| formula | space group | case | functional | remark | result | measured |
|---|---|---|---|---|---|---|
| TlSmW2O8 | C2/c | - | r²SCAN | - | b-axis hole effective mass 1.5 m_0; m_h* at 6° from [10−1] 1.7 m_0; m_h* at 19° from [101] 2.1 m_0 | - |
| HfZr4S3Se7 | P3m1, trigonal | uniaxial strain ∥ [11-20]: +3% | rVV10 | - | lowest ω_opt(Γ) (< 0 if imaginary) 13.13 cm^-1 | - |
| CsPbF3 | R3c, rhombohedral | CB electrons | HSE06 + spin-orbit coupling | - | absolute Seebeck coefficient S(T = 600 K) at doping level N = 1e+18 cm⁻³ -540 μV K⁻¹; absolute Seebeck coefficient S(T = 600 K) at doping level N = 1e+19 cm⁻³ -342 μV K⁻¹; absolute Seebeck coefficient S(T = 600 K) at doping level N = 1e+20 cm⁻³ -153 μV K⁻¹; absolute Seebeck coefficient S(T = 600 K) at doping level N = 1e+21 cm⁻³ -40 μV K⁻¹ | - |
| Cr2RhIr | Pmm2, orthorhombic | - | r²SCAN | - | C11 388 GPa; C12 86.3 GPa; C13 128 GPa; C22 406 GPa; C23 112 GPa; C33 388 GPa | - |
| Ca3Ag4In2 | C2/m, monoclinic | - | r²SCAN | - | formation energy from the elements -0.36 eV atom⁻¹ | - |
| ilmenite-type MgSiO3 | - | - | r2SCAN, of the electrons alone, at long wavelengths | - | optical anisotropy Δn 0.030; real part of the refractive index 1.731 | MgSiO3 (enstatite (orthorhombic), Pbca): size of the birefringence = 0.009; MgSiO3 (clinoenstatite): refractive index = 1.654 (at 589 nm, single value for biaxial crystal) |
| La3PdN | Pnma | - | r²SCAN | - | Im ε_inter at ħω = 3 eV 6.5; Im ε_inter at ħω = 5 eV 6.9 | - |
| In2O3 | C2/m | on the lattice of Sc2O3 | GGA-PBEsol | - | static dielectric constant ε_0 15.5 | - |
| Si4C3Ge | P-43m, cubic | under 1.5 GPa | PET-OMAD-S (machine-learned potential) | - | average volume per atom 12.5 Å3/atom | - |
| PtSnO4 | P2/m, monoclinic | temperature: 300 | r²SCAN | - | lattice thermal conductivity along the c axis at room temperature (BTE, r2SCAN) 6.22 W/(m·K) | - |
| RaReF6 | R-3m, rhombohedral | - | r²SCAN | - | Curie temperature T_C 0.38 K; T_MF 0.60 K; Curie-Weiss temperature θ_CW 0.60 K; spin-wave bandwidth 0.20 meV; quadratic spin-wave dispersion coefficient 0.28 meV Å²; A_ex 0.00 pJ/m | - |
| Ga4SnSb2Se | I-42m, tetragonal | - | r2SCAN+rVV10 | - | phonon thermal conductivity κ_ph in the direction where it is highest, from the Boltzmann equation with r2SCAN at room temperature 11.65 W/(m·K) | - |
| LuSn2 | Cmcm | (001) surface, 6.4 Å film | BEEF-vdW | doubtful: it includes the strain energy of another functional's geometry | surface energy per unit area 0.91 J/m^2 | - |
| Ag3MnCr2Se6 | C2/m, monoclinic | - | r²SCAN | - | C44 10.4 GPa; C55 11.3 GPa; C66 34.8 GPa; C15 -4.8 GPa; C25 5.6 GPa; C35 0.5 GPa | - |
| Fe2Pd2Au | C2/m, monoclinic | - | r²SCAN | - | C46 -7.3 GPa | - |
| IrPTe | Pbca | holes | r2SCAN + spin-orbit coupling | The undoped crystal's own electrons and holes change the coefficient by 10 μV/K or more up to 10¹⁸ per cm³ at 900 K, and the second set's often at heavier doping and lower temperature too. Those values hang on the gap, and on giving electrons and holes the same relaxation time. r2SCAN usually makes a gap too narrow. HSE06 gives these bands a gap of 1.54 eV | absolute Seebeck coefficient S(T = 600 K) at doping level N = 1e+18 cm⁻³ 650 μV K⁻¹; absolute Seebeck coefficient S(T = 600 K) at doping level N = 1e+19 cm⁻³ 452 μV K⁻¹; absolute Seebeck coefficient S(T = 600 K) at doping level N = 1e+20 cm⁻³ 258 μV K⁻¹; absolute Seebeck coefficient S(T = 600 K) at doping level N = 1e+21 cm⁻³ 88 μV K⁻¹ | - |
| In(SeO3)(OH) | P-1, triclinic | - | r²SCAN | - | 1D u_rms(In) at 298 K 0.091 angstrom; 1D u_rms(H) at 298 K 0.212 angstrom; 1D u_rms(Se) at 298 K 0.094 angstrom; 1D u_rms(O) at 298 K 0.119 angstrom | - |
| Ba5Zn3 | P4/mmm, tetragonal | - | r2SCAN+rVV10 | - | Im ε_inter at ħω = 3 eV 4.5; Im ε_inter at ħω = 5 eV 2.8 | - |
| gamma-Ca2SiO4 | Pnma, orthorhombic | Ca 2p3/2 XPS peak | HSE | - | binding energy relative to the valence band maximum 342.69 eV | - |
| Mn4CoIrSi2 | P-4m2 | - | r²SCAN | - | average volume per atom 12.0 Å3/atom | - |
| Yb | P63/mmc, hexagonal | - | r²SCAN | - | average Bader volume per Yb atom 34.9 Å3 | - |
| La2Sc2O5 | Imma | - | r²SCAN | - | reflectivity for light of wavelength 450 nm 14 %; reflectivity for light of wavelength 550 nm 16 %; reflectivity for light of wavelength 633 nm 18 %; reflectivity for light of wavelength 650 nm 18 % | - |
| CaPd2Ga3 | P6/mmm, hexagonal | Ta_Ca center, sublattice concentration 1/6 | r2SCAN+SOC | doubtful: it includes the strain energy of another functional's geometry | substitutional energy 2.87 eV | - |
| BiTeI | P3m1 | - | r2SCAN+rVV10 | - | nearest-neighbour Bi–Te distance 3.04 angstrom; nearest-neighbour Bi–I distance 3.28 angstrom | - |
| Cs2K2OCl2 | I4/mmm, tetragonal | - | SevenNet-l3i5 (machine-learned potential) | - | lowest ω_opt(Γ) (< 0 if imaginary) 44.02 cm^-1 | - |
| TaZn2 Laves phase | - | - | r²SCAN | - | L* 76; CIELAB a* 1; CIELAB b* (+ yellow, − blue) 5; chroma C* 5 | - |
| Ag2InSiTe4 | Fmm2 | - | r2SCAN+rVV10 | - | reflectance dip wavelength 650 nm; reflectance at the dip 26 % | - |
| P42/mnm MgH2(100) on Pa-3 ZnSe2(100) | - | - | r2SCAN+rVV10 | - | work of separation 0.663 J/m^2; smallest cross-interface atomic separation 1.48 angstrom; dipole-induced potential shift at the interface -0.718 eV | - |
| MgZnSSe | Cm, monoclinic | Cu_Zn center (next to 1 S and 3 Se), sublattice concentration 1/8 | GGA-PBEsol | doubtful | cell spin magnetic moment 0.102 Bohr magnetons; largest local magnetic moment (spin contribution) 0.035 Bohr magnetons | - |
| ScBeB4 | Cmmm, orthorhombic | - | r²SCAN | - | electrical resistivity of a square nanowire 8 nm wide at room temperature (r2SCAN) 14.7 uOhm cm | - |
| La2MnGaO6 | P21/c, monoclinic | - | r2SCAN+U | - | average La Bader charge 2.15 e; average Mn Bader charge 1.81 e; average Ga Bader charge 1.99 e; average O Bader charge -1.35 e | - |
| C9H10N4O4 | P-1, triclinic | - | r2SCAN+rVV10 | - | CBM effective mass 4.10 m_0 | - |